Computed values

Calculations on orthorhombic Cu2SnSeS2 [Cmc21, No. 36] with r2SCAN+SOC (remark: The undoped crystal's own electrons and holes change the coefficient by 10 μV/K or more up to 10¹⁹ per cm³ at 300 K, up to 10²⁰ at 600 K and up to 10²⁰ at 900 K, and the second set's often at heavier doping and lower temperature too. Those values, of which some even have their sign reversed, hang on the gap, and on giving electrons and holes the same relaxation time. r2SCAN usually makes a gap too narrow. HSE06 gives these bands a gap of 0.60 eV) yield a 300 K intrinsic carrier concentration of 2.3e+18 cm^-3, a 600 K intrinsic carrier concentration of 1.1e+19 cm^-3 and a 900 K intrinsic carrier concentration of 4e+19 cm^-3.
Calculations on rhombohedral AlSbO3 [R-3, No. 148] with r2SCAN meta-GGA yield an average volume per atom of 14.8 Å^3/atom.
Calculations on tetragonal ordered Pd7In0.5Al0.5 [P4/mmm, No. 123] with r2SCAN meta-GGA yield a nearest-neighbour bond length d(Pd–Al) of 2.72 Å, a shortest Pd–Pd bond length of 2.75 Å and a nearest-neighbour bond length d(Pd–In) of 2.77 Å.
With r2SCAN meta-GGA, we obtain for Rb4MgCdPb2 [C2/m] a r²SCAN bandgap excluding SOC of 0.26 eV.
With r2SCAN+rVV10, we obtain for monoclinic ScGeTe3 [P21/m, No. 11] an overall nucleus-to-nucleus thickness of the 2D sheet of 7.01 Å, a layer-to-layer distance in the crystal of 10.26 Å and a d_min (interlayer, atom to atom) of 3.90 Å.
With r2SCAN meta-GGA, we obtain for Sc4GeSe3 [I4/mmm] a ratio of absorption cross-section to particle volume for a small sphere suspended in water at wavelengths of 400 to 700 nm of 17 μm²/μm³ and a ratio of absorption cross-section to particle volume for a small sphere suspended in water at wavelengths of 700 to 1350 nm of 14 μm²/μm³.
With GGA-PBEsol, we obtain for triclinic BaAg2SnSe3Te [P1, No. 1] (remark: doubtful: the gap is so narrow that the bands may be crossed or inverted) a computed bandgap of 0.07 eV.
Calculations on trigonal KNiRhBr6 [P312, No. 149] with r2SCAN+U+rVV10 yield an average net Bader charge per K atom of 0.86 e, an average net Bader charge per Ni atom of 1.02 e, an average net Bader charge per Rh atom of 0.75 e and an average net Bader charge per Br atom of -0.44 e.
With r2SCAN+rVV10, we obtain for tetragonal LaCoGe3 [I4mm, No. 107] a bulk elastic modulus of 107 GPa.
With r2SCAN+SOC, we obtain for C5H5Br3GaN [P21/c] a valence-band spin splitting of 0.00 meV, a k-linear spin-splitting coefficient of the valence band of 0.00 eV Å, a spin splitting Δ_CB of 0.00 meV and a spin-splitting coefficient α_CB of 0.00 eV Å.
Calculations on rhombohedral Na2CdMnBr6 [R3, No. 146] with r2SCAN+U+rVV10 yield a separation of the two highest valence bands in the VBM spin channel of 0.12 eV.
Calculations on Sr4SbAsO [I4mm] with HSE06+SOC yield a 900 K intrinsic carrier concentration of 2.1e+15 cm^-3.